- ZrTaCoSi2 (I-4m2): PET-OMat-S (machine-learned potential) unit-cell volume (10 atoms) 158.0 Å³
- monoclinic CsAlSi₃P₄ (P2₁/m): vdW-DF-cx unit cell volume 460.3 Å³, number of formula units Z 2
- tetragonal KLaZrSnO₆ (P4̄2₁m): DFT-PBEsol unit-cell volume 269.3 Å³, number of atoms in the cell 20, volume per atom 13.46 Å³
- hexagonal CrTi₃C₂N₂ (P6̄m2): MACE-MPA-0 (machine-learned potential) unit cell volume 78.86 Å³, number of atoms in the cell 8
- monoclinic SnGe₂SiO₈ (C2): DFT-PBEsol unit cell volume 366.9 Å³, number of formula units Z 2
- monoclinic Ta₉SnPb₂ (C2/m): DFT-HSE06 volume of the conventional unit cell 452.6 Å³, number of atoms in the cell 24
- rhombohedral C₆H₁₈Cr₂N₁₂ (R3̄): rVV10 volume of the unit cell (hexagonal axes) 1157 Å³, number of atoms in the cell 114
- Cu3Au-type Ni₃Sn: DFT-r2SCAN unit-cell volume 50.30 Å³, number of formula units Z 1, volume per atom 12.58 Å³
- orthorhombic LaCuInGa₂ (Imm2): DFT-PBEsol cell volume (10 atoms) 201.1 Å³
- orthorhombic Ti₂NiAl₃ (Pmm2): EAM (force field) unit-cell volume 193.3 Å³, number of atoms in the cell 12
- FeB (Cmcm): r2SCAN+rVV10 volume of the unit cell (8 atoms) 64.00 Å³, volume per atom 8.000 Å³
- monoclinic ScYO₄ (Cm): revTPSS cell volume (12 atoms) 142.2 Å³
- monoclinic Ti₃CoAl₈ (C2/m): DFT-PBE volume of the unit cell (Z = 2) 363.1 Å³
- trigonal Pb₂CGe (P3m1): rev-vdW-DF2 conventional cell volume (Z = 2) 212.4 Å³
- tetragonal V₂Te (P4/nmm): r2SCAN+D3(BJ) cell volume 107.0 Å³, number of formula units Z 2
- ω-Nb (P6/mmm): DFT-PBEsol conventional cell volume 53.36 Å³, number of atoms in the cell 3
- monoclinic TiCrH₄ (C2/m): DFT-r2SCAN volume of the unit cell 163.9 Å³, number of atoms in the cell 24, volume per atom 6.830 Å³
- monoclinic In₂GaN₃ (Cc): DFT-PBEsol unit cell volume (24 atoms) 335.7 Å³
- orthorhombic Nb₂B₃ (Imm2): AM05 unit cell volume (10 atoms) 104.9 Å³
- WZnAl2 (Pmm2): vdW-DF-cx volume of the unit cell 60.60 Å³, number of formula units Z 1
- hexagonal KHgP (P6₃/mmc): r2SCAN+rVV10 conventional cell volume (Z = 2) 161.4 Å³
- rhombohedral Ta₂GaC (R3m): PET-OMAD-S (machine-learned potential) volume of the unit cell (hexagonal axes) 167.7 Å³, number of atoms in the cell 12
- monoclinic Sn₃Si₃N₈ (Pm): DFT-r2SCAN conventional cell volume 185.7 Å³, number of formula units Z 1
- tetragonal MgY₂CrB (P4/mmm): DFT-r2SCAN unit cell volume (5 atoms) 111.7 Å³, volume per atom 22.35 Å³
- hexagonal FeMoN₂ (P6₃/mmc): DFT-r2SCAN unit-cell volume (Z = 2) 77.68 Å³
- tetragonal Mg₂Sc₃Ag (P4/mmm): DFT-HSE06 unit-cell volume (Z = 1) 133.1 Å³
- orthorhombic Sc₂Te (Pnma): r2SCAN+rVV10 unit cell volume (Z = 12) 843.8 Å³, volume per atom 23.44 Å³
- trigonal MgZnO₂ (P3m1): PET-OMAD-S (machine-learned potential) cell volume V 47.43 Å³, number of formula units Z 1
- W4S7Se (P3m1): SevenNet-0+D3(BJ) (machine-learned potential) unit cell volume 212.5 Å³, number of formula units Z 1
- orthorhombic CsAlS₂ (Ama2): DFT-r2SCAN unit-cell volume 556.2 Å³, number of formula units Z 4
- Ag2Cr5Ge4O14 (P1): PBE+U volume of the conventional unit cell (Z = 1) 359.5 Å³
- orthorhombic Pb₂BeZnSe₄ (Pmmm): DFT-r2SCAN unit-cell volume (Z = 1) 193.2 Å³